Within r2SCAN, Ag₆BiF₁₂ (001) in P-1 (outermost layer Ag, subsurface F and AgF, from the bulk band edges) is found to have a surface ionization energy of 6.6 eV.
Within HSE06, SrLaO₄ in C2/m (ordered, space group C2/m, 64% unlike pairs) (remark: doubtful: it includes the strain energy of another functional's geometry) is found to have an energy relative to the Cm order of -10.39 meV/atom.
Within r2SCAN, SrLa₂HfO₆ in R3 is found to have a highest polar longitudinal frequency of 639 cm-1.
Mobile holes (h⁺) in CuAu-I ordered In₀.₅Ga₀.₅As was studied in r2SCAN + spin-orbit coupling (remark: The undoped crystal's own electrons and holes change the coefficient by 10 μV/K or more up to 10¹⁸ per cm³ at 600 K and up to 10¹⁹ at 900 K, and the second set's often at heavier doping and lower temperature too. Those values, of which some even have their sign reversed, hang on the gap, and on giving electrons and holes the same relaxation time. r2SCAN usually makes a gap too narrow. HSE06 gives these bands a gap of 0.59 eV), where its highest power factor over relaxation time (with a coefficient of at least 100 microvolt per K, 300 K) equals 5.9 ×10¹⁰ W/(m K² s) and its highest power factor over relaxation time (with a coefficient of at least 100 microvolt per K, 600 K) equals 25 ×10¹⁰ W/(m K² s).
Within r2SCAN+U and HSE06, CrSnO₄ in C2/m is found to have a static permittivity of 24.
FeVO₂(OH)₂ in Pm was studied in r2SCAN+U, where its bulk modulus equals 149 GPa.
Holes in ZrGeO4 in I41/a was studied in HSE06 + spin-orbit coupling, where its highest power factor over relaxation time (300 K) equals 25 ×10¹⁰ W/(m K² s), its highest power factor over relaxation time (600 K) equals 41 ×10¹⁰ W/(m K² s) and its highest power factor over relaxation time (900 K) equals 47 ×10¹⁰ W/(m K² s).
Within r2SCAN+rVV10, Na₁₇Nd₁₁Bi₈O₃₆ in Cm is found to have a density of 6.31 g/cm³ and an energy above competing phases of 53 meV/atom.